{"compound": "Zn3S2Se", "space_group": "Cm", "method": "DFT (r2SCAN)", "unit-cell volume [Å³]": 494.3, "number of atoms in the cell": 24, "volume per atom [Å³]": 20.60}
{"compound": "Ba2Ga3Sn", "space_group": "Fmmm", "method": "DFT (r2SCAN)", "unit-cell volume [Å³]": 1460, "number of formula units Z": 8}
{"compound": "Ca3ZnO4", "space_group": "Pm-3m", "method": "DFT-PBE", "unit-cell volume [Å³]": 106.0, "number of formula units Z": 1}
{"compound": "ordered Sc0.5Ga0.5N", "space_group": "Cm", "method": "hybrid DFT (HSE06)", "unit-cell volume (16 atoms) [Å³]": 199.5}
{"compound": "CrTlF3", "space_group": "C2221", "method": "r2SCAN+U", "unit-cell volume (Z = 8) [Å³]": 652.4}
{"compound": "CdCu2SiSTe3", "space_group": "Cm", "method": "DFT-PBEsol", "unit-cell volume (16 atoms) [Å³]": 397.7}
{"compound": "Be2CaN2", "space_group": "I4/mcm", "method": "HSEsol", "unit-cell volume [Å³]": 204.2, "number of formula units Z": 4, "volume per atom [Å³]": 10.21}
{"compound": "W2Nb", "space_group": "P-3m1", "method": "DFT (r2SCAN)", "unit-cell volume [Å³]": 51.29, "number of formula units Z": 1}